Simulation summary

| Compound | Symmetry | Method | Result | measured |
|---|---|---|---|---|
| tetragonal Mo8Mn | I4/mmm | r²SCAN | maximum integrated spin magnetization within an atomic sphere 3.34 Bohr magnetons | - |
| Tc2SbO6 | C2/c | r²SCAN | maximum integrated spin magnetization within an atomic sphere 0.79 Bohr magnetons; energy of the lowest competing magnetic order relative to the lowest altermagnetic order -16 meV per magnetic atom | - |
| ludlamite (Fe3(PO4)2·4H2O) | - | r2SCAN+U | maximum integrated spin magnetization within an atomic sphere 3.47 Bohr magnetons; avg. spin splitting (VBM − 1 eV to VBM) 0.002 eV; mean spin-splitting energy over the first 1 eV of the unoccupied bands 0.008 eV; energy of the lowest competing magnetic order relative to the lowest altermagnetic order 0.9 meV per magnetic atom | ordered moment = 4.6 μB (for Fe, neutron diffraction) |
| orthorhombic Na2VAs2 | Ibam | r²SCAN | maximum integrated spin magnetization within an atomic sphere 1.33 Bohr magnetons | - |
| tetragonal V2CrZn | P4/mmm | r²SCAN | maximum integrated spin magnetization within an atomic sphere 0.62 Bohr magnetons | - |
| MgNi2AsO6 | P1 | r2SCAN+U | maximum integrated spin magnetization within an atomic sphere 1.64 Bohr magnetons | - |
| inverse spinel nickel indium sulfide | Imma | r²SCAN | maximum integrated spin magnetization within an atomic sphere 1.43 Bohr magnetons; energy of the lowest competing magnetic order relative to the lowest altermagnetic order -31 meV per magnetic atom | - |
| V6CrAl | Amm2 | r²SCAN | maximum integrated spin magnetization within an atomic sphere 0.65 Bohr magnetons | - |